Simulation summary

skutterudite NiP<sub>3</sub> was studied in r²SCAN, where its cell volume equals 473.6 Å³, its number of atoms in the cell equals 32 and its volume per atom equals 14.80 Å³.